Simulation summary

Crystal, Symmetry, Functional, Result
C8H6CrO4, "P-1, no. 2", r²SCAN+rVV10 shifted to the HSE06 gap, refractive index at 589 nm in a direction 33° from the b axis 1.94; index of refraction at 589 nm along a principal axis tilted 29° from a 1.95; n at 589 nm along the indicatrix axis 48° from the crystallographic c axis 2.02
C18H15Cl3N2Zn, "P-1, no. 2", r²SCAN+rVV10 shifted to the HSE06 gap, n at 589 nm along the indicatrix axis 45° from the crystallographic c axis 1.62; refractive index at 589 nm in a direction 32° from the b axis 1.98; index of refraction at 589 nm along a principal axis tilted 38° from a 2.20
Nd2(SO4)3, C2/c, r²SCAN shifted to the HSE06 gap, refractive index at 589 nm normal to the ab plane 1.65; b-axis refractive index at 589 nm 1.67; refractive index na at 589 nm 1.68
K2LiPSe4, Fddd, r²SCAN+rVV10 shifted to the HSE06 gap, refractive index na at 589 nm 2.15; b-axis refractive index at 589 nm 2.23; refractive index along the c axis at 589 nm 2.18
NH4FePO4·H2O, Pc, r²SCAN+U+rVV10 shifted to the HSE06 gap, b-axis refractive index at 589 nm 1.63; index of refraction at 589 nm along a principal axis tilted 50° from a 1.65; n at 589 nm along the indicatrix axis 12° from the crystallographic c axis 1.67
Tl3DyY2Se6, C2/m, r²SCAN+rVV10 shifted to the HSE06 gap, refractive index na at 589 nm 2.92; b-axis refractive index at 589 nm 2.93; refractive index at 589 nm normal to the ab plane 3.06
Ba2MoO5, "P1, no. 1", r²SCAN shifted to the HSE06 gap, refractive index at 589 nm in a direction 44° from the b axis 1.91; index of refraction at 589 nm along a principal axis tilted 44° from a 1.92; refractive index along the c axis at 589 nm 1.98
Li7Fe5O12, "C2, no. 5", r²SCAN+U shifted to the HSE06 gap, index of refraction at 589 nm along a principal axis tilted 11° from a 2.69; n at 589 nm along the indicatrix axis 19° from the crystallographic c axis 2.81; b-axis refractive index at 589 nm 3.22